Simulation summary

- Ag2C3Se3 (space group P-1, triclinic): r2SCAN unit cell volume (16 atoms) 309.0 Å³
- Tc3P (space group I-42m): r2SCAN unit cell volume 433.6 Å³, number of atoms in the cell 32
- TaNb6Zn (space group Pm-3): BEEF-vdW unit cell volume 143.9 Å³, number of formula units Z 1
- PtCaF6 (space group P-31c, trigonal): r2SCAN unit cell volume 231.8 Å³, number of formula units Z 2
- Hf2Te5 (space group P21/m): r2SCAN+rVV10 unit-cell volume 1277 Å³, number of formula units Z 6
- YbNaFr2F6 (space group Fm-3m, cubic): r2SCAN unit cell volume (40 atoms) 753.2 Å³
- RhLi (space group P-6m2, hexagonal): r2SCAN volume of the conventional unit cell 26.24 Å³, number of atoms in the cell 2
- VTaN2 (space group P-6, hexagonal): MACE-MPA-0 (machine-learned potential) volume of the conventional unit cell (12 atoms) 120.3 Å³
- YAuSi (space group P63mc): MACE-MPA-0 (machine-learned potential) unit cell volume (6 atoms) 123.6 Å³
- La2Ni4Ge3P (space group P4mm): r2SCAN unit cell volume 168.4 Å³, number of atoms in the cell 10, volume per atom 16.84 Å³
- Cu2NiPd3 (space group P4/mmm, tetragonal): r2SCAN conventional cell volume 79.09 Å³, number of formula units Z 1
- Ba2As (space group I-42d): r2SCAN volume of the conventional unit cell (Z = 8) 1007 Å³
- PoO2 (space group Fm-3m, cubic): r2SCAN cell volume V (Z = 4) 162.1 Å³, volume per atom 13.51 Å³
- InGa3BBi5 (space group R3m, rhombohedral): r2SCAN+SOC unit cell volume (hexagonal axes, Z = 3) 941.2 Å³
- IrRu3 (space group P-6m2, hexagonal): PBEsol conventional cell volume (Z = 1) 53.99 Å³, volume per atom 13.50 Å³
- Ge2Sb2O5 (space group P-3m1, trigonal): LDA unit cell volume 126.3 Å³, number of formula units Z 1